First-principles data

Cd(SeH)Br (space group C2/m)
functional: r2SCAN+rVV10
electrons per atom (filled shells, Cd 4d): 10
band centre from the valence band top (filled shells, Cd 4d): -7.57 eV
electrons per atom (filled shells, H 1s): 0.6
band centre from the valence band top (filled shells, H 1s): -4.15 eV
electrons per atom (filled shells, Se 4p): 4.7
band centre from the valence band top (filled shells, Se 4p): -2.08 eV

Y2Pt3AgSn4 (space group P-4m2)
functional: DFT-r2SCAN
electrons per atom (filled shells, Y 4d): 2.0
band centre from the Fermi level (filled shells, Y 4d): -2.24 eV
electrons per atom (filled shells, Pt 5d): 9.1
band centre from the Fermi level (filled shells, Pt 5d): -3.70 eV
electrons per atom (filled shells, Ag 4d): 9.8
band centre from the Fermi level (filled shells, Ag 4d): -5.44 eV

Ti2Rh2Zn (space group Immm)
functional: DFT-r2SCAN
electrons per atom (filled shells, Ti 3d): 2.9
band centre from the Fermi level (filled shells, Ti 3d): -2.16 eV
electrons per atom (filled shells, Rh 4d): 8.4
band centre from the Fermi level (filled shells, Rh 4d): -3.13 eV
electrons per atom (filled shells, Zn 3d): 9.9
band centre from the Fermi level (filled shells, Zn 3d): -7.32 eV

Ti4CBi2 (space group I4/mmm)
functional: DFT-r2SCAN
electrons per atom (filled shells, Bi 6p): 3.8
band centre from the Fermi level (filled shells, Bi 6p): -3.47 eV

Sr2Al3Si (space group R-3m)
functional: DFT-r2SCAN
electrons per atom (filled shells, Al 3p): 2.4
band centre from the Fermi level (filled shells, Al 3p): -2.88 eV
electrons per atom (filled shells, Si 3p): 3.3
band centre from the Fermi level (filled shells, Si 3p): -2.50 eV

CaPt2Sn (space group P6_3/mmc)
functional: DFT-r2SCAN
electrons per atom (filled shells, Pt 5d): 9.2
band centre from the Fermi level (filled shells, Pt 5d): -3.10 eV
electrons per atom (filled shells, Sn 5s): 1.5
band centre from the Fermi level (filled shells, Sn 5s): -7.91 eV
electrons per atom (filled shells, Sn 5p): 2.8
band centre from the Fermi level (filled shells, Sn 5p): -3.72 eV

C10H13N5OS (space group C2)
functional: r2SCAN+rVV10
electrons per atom (filled shells, C 2p): 2.6
band centre from the valence band top (filled shells, C 2p): -5.83 eV
electrons per atom (filled shells, H 1s): 0.6
band centre from the valence band top (filled shells, H 1s): -6.65 eV
electrons per atom (filled shells, O 2p): 4.2
band centre from the valence band top (filled shells, O 2p): -5.00 eV

K2LiNbO4 (space group C2/m)
functional: DFT-r2SCAN
electrons per atom (filled shells, K 3p): 6.0
band centre from the valence band top (filled shells, K 3p): -11.51 eV
electrons per atom (filled shells, Nb 4d): 2.8
band centre from the valence band top (filled shells, Nb 4d): -2.21 eV
electrons per atom (filled shells, O 2p): 5.0
band centre from the valence band top (filled shells, O 2p): -1.06 eV

Ba2InO3Br (space group P4/nmm)
functional: DFT-r2SCAN
electrons per atom (filled shells, Ba 5p): 5.9
band centre from the valence band top (filled shells, Ba 5p): -10.92 eV
electrons per atom (filled shells, In 5s): 0.6
band centre from the valence band top (filled shells, In 5s): -4.83 eV
electrons per atom (filled shells, In 5p): 0.8
band centre from the valence band top (filled shells, In 5p): -2.70 eV

SrCeO2I (space group Cmcm)
functional: r2SCAN+U
electrons per atom (filled shells, Ce 5d): 1.3
band centre from the valence band top (filled shells, Ce 5d): -4.42 eV
electrons per atom (filled shells, Ce 4f): 1.2
band centre from the valence band top (filled shells, Ce 4f): -0.51 eV
electrons per atom (filled shells, O 2p): 4.9
band centre from the valence band top (filled shells, O 2p): -3.88 eV

Zr3NiIr2ZnIn2 (space group Amm2)
functional: DFT-r2SCAN
electrons per atom (filled shells, Zr 4d): 3.1
band centre from the Fermi level (filled shells, Zr 4d): -2.52 eV
electrons per atom (filled shells, Ni 3d): 8.9
band centre from the Fermi level (filled shells, Ni 3d): -1.78 eV
electrons per atom (filled shells, Ir 5d): 8.0
band centre from the Fermi level (filled shells, Ir 5d): -3.03 eV

Y4Te3 (space group I-43d)
functional: r2SCAN+rVV10
electrons per atom (filled shells, Y 4d): 2.4
band centre from the Fermi level (filled shells, Y 4d): -2.57 eV
electrons per atom (filled shells, Te 5s): 1.6
band centre from the Fermi level (filled shells, Te 5s): -12.97 eV
electrons per atom (filled shells, Te 5p): 4.3
band centre from the Fermi level (filled shells, Te 5p): -4.73 eV

LaYPS (space group R3m)
functional: DFT-r2SCAN
electrons per atom (filled shells, S 3p): 4.7
band centre from the Fermi level (filled shells, S 3p): -4.74 eV

ScTaN2 (space group P6_3/mmc)
functional: DFT-r2SCAN
electrons per atom (filled shells, Sc 3d): 1.5
band centre from the Fermi level (filled shells, Sc 3d): -5.22 eV
electrons per atom (filled shells, Ta 5d): 3.3
band centre from the Fermi level (filled shells, Ta 5d): -4.39 eV
electrons per atom (filled shells, N 2p): 4.2
band centre from the Fermi level (filled shells, N 2p): -5.70 eV

Y2Pd9Sb (space group P4/mmm)
functional: DFT-r2SCAN
electrons per atom (filled shells, Y 4d): 2.0
band centre from the Fermi level (filled shells, Y 4d): -2.89 eV
electrons per atom (filled shells, Pd 4d): 9.3
band centre from the Fermi level (filled shells, Pd 4d): -2.81 eV
electrons per atom (filled shells, Sb 5s): 1.6
band centre from the Fermi level (filled shells, Sb 5s): -9.95 eV

EuNpO4 (space group R-3m)
functional: r2SCAN+U
electrons per atom (filled shells, Eu 5d): 1.1
band centre from the Fermi level (filled shells, Eu 5d): -3.91 eV
electrons per atom (filled shells, Eu 4f): 6.3
band centre from the Fermi level (filled shells, Eu 4f): -1.47 eV
electrons per atom (filled shells, Np 6d): 1.5
band centre from the Fermi level (filled shells, Np 6d): -4.36 eV